DFT results

Cu2TeCl2 in #2 | HSE06 | calculated VBM–CBM gap: 0.43 eV